Computed values

## Au2ZnSiSe4 (I-4)
DFT-HSE06 results
volume of the conventional unit cell (Z = 2): 382.6 Å³

## Pd3NiTi2ZrAs4 (Pm)
DFT-r2SCAN results
volume of the unit cell: 182.9 Å³
number of atoms in the cell: 11
volume per atom: 16.63 Å³

## Zn12TlSn12As6P17 (P1)
r2SCANh results
unit-cell volume (48 atoms): 1129 Å³

## Fe8CoNi (P3m1)
EAM (force field) results
cell volume: 116.8 Å³
number of atoms in the cell: 10
volume per atom: 11.68 Å³

## NiMo2 (Fm-3m)
DFT-r2SCAN results
unit cell volume (12 atoms): 187.0 Å³
volume per atom: 15.58 Å³

## InHg2RbTe4 (I222)
DFT-HSE06 results
conventional cell volume (16 atoms): 651.7 Å³
volume per atom: 40.73 Å³

## Hf2CaO5 (P2_1/c)
DFT-r2SCAN results
volume of the conventional unit cell (32 atoms): 353.9 Å³

## SnCu2Te3 (Imm2)
PET-MAD-S 1.6 (machine-learned potential) results
unit cell volume: 344.9 Å³
number of atoms in the cell: 12

## MoYC2 (P6_3/mmc)
HSE12+SOC results
unit cell volume (8 atoms): 97.85 Å³
volume per atom: 12.23 Å³

## K2Mg2SbBi (Pmma)
MACE-MPA-0 (machine-learned potential) results
unit cell volume: 404.2 Å³
number of atoms in the cell: 12

## Sn2STe (P4/mmm)
DFT-PBE results
volume of the conventional unit cell: 116.5 Å³
number of formula units Z: 1

## CaAuZn2 (Cmcm)
DFT-r2SCAN results
unit cell volume (Z = 8): 646.7 Å³

## Ni13Co2 (C2/m)
DFT-r2SCAN results
cell volume (Z = 2): 316.1 Å³

## ordered Zr0.5Ti0.5S2 (P-4m2)
DFT (LDA) results
unit cell volume: 111.1 Å³
number of atoms in the cell: 6

## BiLi (P4/mmm)
DFT-PBEsol results
cell volume (2 atoms): 46.19 Å³

## LiH2N (C2/c)
rVV10 results
unit cell volume (Z = 4): 131.0 Å³

## Ni4Co5WNb2 (Pmm2)
SevenNet-l3i5 (machine-learned potential) results
unit-cell volume (12 atoms): 146.0 Å³

## Ni2Nb3 (I4/mmm)
r2SCAN+rVV10 results
volume of the conventional unit cell (Z = 2): 147.4 Å³
volume per atom: 14.74 Å³

## Cu4Mg2Ca (I4/mmm)
PET-OMAD-S (machine-learned potential) results
unit cell volume: 231.0 Å³
number of atoms in the cell: 14
volume per atom: 16.50 Å³

## K2Hg2Cd4TeSe6 (P42nm)
DFT-HSE06 results
unit-cell volume (30 atoms): 917.7 Å³

## Ru2YSiC (Cmcm)
DFT-r2SCAN results
cell volume (20 atoms): 299.0 Å³

## HgSiNP (P-6m2)
rev-vdW-DF2 results
unit cell volume (Z = 1): 78.58 Å³

## LiH2OI (Cmcm)
DFT-PBEsol results
unit-cell volume: 590.0 Å³
number of atoms in the cell: 40

## GaFeCr2 (Immm)
DFT-r2SCAN results
unit cell volume (Z = 2): 91.12 Å³

## GaRhTh (P-62m)
DFT-r2SCAN results
volume of the conventional unit cell: 182.9 Å³
number of atoms in the cell: 9

## BaAgSeBr (R-3m)
r2SCAN+rVV10 results
unit-cell volume (hexagonal axes): 748.1 Å³
number of formula units Z: 6

## Ta6CN2 (P-31m)
DFT-PBEsol results
unit cell volume: 119.2 Å³
number of formula units Z: 1

## CdZn2Se3 (Cmc2_1)
MACE-MPA-0 (machine-learned potential) results
conventional cell volume (24 atoms): 617.8 Å³
volume per atom: 25.74 Å³

## W2SrBaO8 (I-4m2)
DFT-HSE06 results
conventional cell volume: 438.1 Å³
number of formula units Z: 2
volume per atom: 18.25 Å³

## PdBa4O6 (R-3c)
DFT-PBE results
unit cell volume (hexagonal axes): 1173 Å³
number of formula units Z: 6
volume per atom: 17.77 Å³

## fcc Ca
r2SCANh results
volume of the unit cell (4 atoms): 174.6 Å³

## SrSO2 (Aea2)
DFT (LDA) results
unit cell volume (16 atoms): 245.7 Å³